V4Se3S5 (Cm) by r2SCAN+D3(BJ) -> unit cell volume (24 atoms) 454.3 Å³